Co3Ir (No. 25) by DFT-PBE -> unit-cell volume 47.68 Å³, number of formula units Z 1, volume per atom 11.92 Å³
Sr2Y2O5 (No. 11) by DFT-r2SCAN -> unit-cell volume 827.8 Å³, number of formula units Z 6
MgBeSn2P4 (No. 82) by r2SCAN+rVV10 -> unit-cell volume (16 atoms) 354.1 Å³
Al4N3Sb (No. 25) by DFT (LDA) -> unit-cell volume (Z = 1) 104.3 Å³, volume per atom 13.04 Å³
MgCuSe2 (P3m1) by DFT-PBE -> unit-cell volume 95.40 Å³, number of atoms in the cell 4
Ga4AlIn3N8 (R-3m) by DFT-PBE -> unit-cell volume (hexagonal axes) 521.9 Å³, number of formula units Z 3, volume per atom 10.87 Å³
RbNaS (No. 129) by PET-OMAD-S (machine-learned potential) -> unit-cell volume (6 atoms) 163.4 Å³
HgSiSe (No. 156) by DFT (LDA) -> unit-cell volume 61.50 Å³, number of formula units Z 1